Sn3Ni2Cu4Sb3 (R32, #155) by DFT (r2SCAN) -> cell volume (hexagonal axes) 655.0 Å³, number of formula units Z 3
27H-SiC (P3m1, #156) by r2SCAN+D4 -> volume of the conventional unit cell (54 atoms) 554.2 Å³
Mo3Ti (P4/mmm, #123) by DFT (LDA) -> cell volume V 59.94 Å³, number of formula units Z 1, volume per atom 14.98 Å³
Ta5Mo3 (C2/m) by DFT (PBEsol) -> volume of the conventional unit cell 266.6 Å³, number of formula units Z 2
Li7O2 (P-3m1, #164) by DFT (r2SCAN) -> conventional cell volume (Z = 8) 902.9 Å³
cubic LaScO3 by MACE-MPA-0 (machine-learned potential) -> cell volume V 67.55 Å³, number of atoms in the cell 5
Au7BaGe2 (Cmmm, #65) by DFT (r2SCAN) -> unit cell volume (Z = 2) 461.4 Å³
PtFr2F5 (P4/mmm, #123) by DFT (PBEsol) -> unit-cell volume (8 atoms) 182.8 Å³
ZrSc3N4 (Cmmm, #65) by r2SCAN+rVV10 -> volume of the conventional unit cell 183.4 Å³, number of atoms in the cell 16
Pd8BBi2 (C2/m, #12) by DFT (r2SCAN) -> unit cell volume 367.2 Å³, number of atoms in the cell 22
TiSi (Cmmm, #65) by PET-OMAD-S (machine-learned potential) -> cell volume (4 atoms) 56.35 Å³
Heusler TiCo2Sn (Fm-3m) by DFT (r2SCAN) -> unit-cell volume (16 atoms) 222.5 Å³
Mg5PbSe6 (C2/m, #12) by DFT (PBEsol) -> cell volume 521.8 Å³, number of formula units Z 2, volume per atom 21.74 Å³
CuZnMg5Ca (Imm2, #44) by DFT (r2SCAN) -> unit cell volume 353.9 Å³, number of formula units Z 2
Mo5W (Cmmm, #65) by DFT (r2SCAN) -> cell volume (12 atoms) 188.2 Å³
Ti2CoTe4 (P2/c, #13) by DFT (r2SCAN) -> volume of the unit cell 332.5 Å³, number of atoms in the cell 14, volume per atom 23.75 Å³